Computed values

With TM, we obtain for ordered In0.8Ga0.2Sb (space group No. 160) (remark: doubtful: the cell isn't fully relaxed) a cell volume V (hexagonal axes) of 996.9 Å³ and a number of atoms in the cell of 30.

Calculations on MgHg2STeSe (space group No. 1) with PET-OMat-S+D3(BJ) (machine-learned potential) yield a unit-cell volume (Z = 1) of 172.6 Å³.